Simulation summary

1. tetragonal LiMnO2 in I41/amd: r²SCAN+U average partial charge on lithium by Bader partitioning 0.91 e, average partial charge on manganese by Bader partitioning 1.77 e, average partial charge on oxygen by Bader partitioning -1.34 e
2. Cu5LiI6 in P3m1: r²SCAN+rVV10 average partial charge on lithium by Bader partitioning 0.87 e, average partial charge on copper by Bader partitioning 0.35 e, average partial charge on iodine by Bader partitioning -0.43 e
3. Ga2KCsBr8 in R-3: r²SCAN+rVV10 average partial charge on cesium by Bader partitioning 0.87 e, average partial charge on potassium by Bader partitioning 0.86 e, average partial charge on gallium by Bader partitioning 1.41 e, average partial charge on bromine by Bader partitioning -0.57 e
4. Na3OsBr8 in C222: r²SCAN+rVV10 average partial charge on sodium by Bader partitioning 0.87 e, average partial charge on osmium by Bader partitioning 1.25 e, average partial charge on bromine by Bader partitioning -0.48 e
5. KMnO4 in Pnma: r2SCAN average partial charge on potassium by Bader partitioning 0.91 e, average partial charge on manganese by Bader partitioning 2.07 e, average partial charge on oxygen by Bader partitioning -0.75 e
6. Sn2GeTe3 in Pm: r²SCAN+rVV10 average partial charge on tin by Bader partitioning 0.67 e, average partial charge on germanium by Bader partitioning 0.42 e, average partial charge on tellurium by Bader partitioning -0.59 e
7. NaCaRhH6 in F-43m: r2SCAN average partial charge on sodium by Bader partitioning 0.85 e, average partial charge on calcium by Bader partitioning 1.55 e, average partial charge on rhodium by Bader partitioning 0.00 e, average partial charge on hydrogen by Bader partitioning -0.40 e
8. NbSe2Br2 in C2/m: r²SCAN+rVV10 average partial charge on niobium by Bader partitioning 1.64 e, average partial charge on selenium by Bader partitioning -0.27 e, average partial charge on bromine by Bader partitioning -0.55 e
9. CaScZn4 in F-43m: r2SCAN average partial charge on calcium by Bader partitioning 1.28 e, average partial charge on scandium by Bader partitioning 1.40 e, average partial charge on zinc by Bader partitioning -0.67 e
10. PtCs3P2 in C2/c: r²SCAN+rVV10 average partial charge on cesium by Bader partitioning 0.71 e, average partial charge on platinum by Bader partitioning -0.83 e, average partial charge on phosphorus by Bader partitioning -0.65 e
11. C6H5NO7PbS in P-1: r²SCAN+rVV10 average partial charge on nitrogen by Bader partitioning 0.29 e, average partial charge on hydrogen by Bader partitioning 0.33 e, average partial charge on lead by Bader partitioning 1.55 e, average partial charge on carbon by Bader partitioning 0.15 e, average partial charge on oxygen by Bader partitioning -1.11 e, average partial charge on sulfur by Bader partitioning 3.37 e
12. TaZrAs in I4/mmm: r2SCAN average partial charge on zirconium by Bader partitioning 1.36 e, average partial charge on tantalum by Bader partitioning 0.38 e, average partial charge on arsenic by Bader partitioning -1.74 e
13. RuSr3LiO6 in R-3c: r2SCAN average partial charge on lithium by Bader partitioning 0.91 e, average partial charge on strontium by Bader partitioning 1.59 e, average partial charge on ruthenium by Bader partitioning 2.04 e, average partial charge on oxygen by Bader partitioning -1.29 e
14. Sr3CrN4 in Pbca: r2SCAN average partial charge on strontium by Bader partitioning 1.49 e, average partial charge on chromium by Bader partitioning 1.74 e, average partial charge on nitrogen by Bader partitioning -1.55 e
15. CrMo in Pm-3m: r2SCAN average partial charge on molybdenum by Bader partitioning -0.19 e, average partial charge on chromium by Bader partitioning 0.19 e
16. Zr4AlC2P in P-6m2: r2SCAN average partial charge on zirconium by Bader partitioning 1.72 e, average partial charge on aluminum by Bader partitioning -0.98 e, average partial charge on carbon by Bader partitioning -2.16 e, average partial charge on phosphorus by Bader partitioning -1.56 e